{"compound": "Ta2Ba3Se9", "space_group": "P21/c", "method": "DFT (PBE)", "cell volume V (Z = 4) [Å³]": 1668}
{"compound": "W8Nb", "space_group": "I4/mmm", "method": "DFT (PBEsol)", "unit-cell volume (18 atoms) [Å³]": 285.5, "volume per atom [Å³]": 15.86}
{"compound": "CdBeSeS", "space_group": "Pmm2", "method": "DFT-LDA", "volume of the conventional unit cell (Z = 1) [Å³]": 79.56}
{"compound": "PbCN2", "space_group": "R-3m", "method": "r2SCAN+rVV10", "unit-cell volume (hexagonal axes, Z = 3) [Å³]": 204.7}
{"compound": "half-Heusler BiPtLu", "method": "PET-OMAD-S (machine-learned potential)", "conventional cell volume (Z = 4) [Å³]": 286.2, "volume per atom [Å³]": 23.85}
{"compound": "ZnSiN2", "space_group": "R-3m", "method": "mBEEF", "unit cell volume (hexagonal axes, Z = 3) [Å³]": 102.4}
{"compound": "TiY3Li3Te8", "space_group": "R-3m", "method": "r2SCAN+rVV10", "unit-cell volume (hexagonal axes, Z = 3) [Å³]": 1312, "volume per atom [Å³]": 29.15}
{"compound": "AlPtW2Mo3Ti", "space_group": "Pm", "method": "HSE06 hybrid DFT", "volume of the conventional unit cell (8 atoms) [Å³]": 122.3}
{"compound": "PuP4O12", "space_group": "P-1", "method": "r2SCAN meta-GGA", "unit-cell volume [Å³]": 444.0, "number of formula units Z": 2}
{"compound": "In5AsSb4", "space_group": "I-4", "method": "r2SCAN meta-GGA", "volume of the unit cell (20 atoms) [Å³]": 675.8}
{"compound": "TiHfSr2O6", "space_group": "Pmm2", "method": "MACE-MPA-0 (machine-learned potential)", "cell volume [Å³]": 134.0, "number of formula units Z": 1}
{"compound": "IrFe4", "space_group": "I4/m", "method": "r2SCAN meta-GGA", "unit cell volume (10 atoms) [Å³]": 124.4}
{"compound": "TiSi4C5", "space_group": "R3m", "method": "DFT-LDA", "unit cell volume (hexagonal axes) [Å³]": 320.2, "number of formula units Z": 3}
{"compound": "AgInSeTe", "space_group": "I212121", "method": "r2SCAN meta-GGA", "conventional cell volume [Å³]": 495.8, "number of formula units Z": 4}
{"compound": "Li4SrAs2", "space_group": "R-3m", "method": "r2SCAN+rVV10", "conventional cell volume (hexagonal axes, Z = 3) [Å³]": 399.2}
{"compound": "BiAuCsAs", "space_group": "Cmc21", "method": "r2SCAN+rVV10", "cell volume V [Å³]": 560.6, "number of formula units Z": 4}